tungsten tetraboride [#194] by r2SCAN -> volume of the unit cell 82.60 Å³, number of formula units Z 2, volume per atom 8.260 Å³
LiPSe3 [#12] by r2SCAN -> volume of the unit cell (Z = 4) 484.4 Å³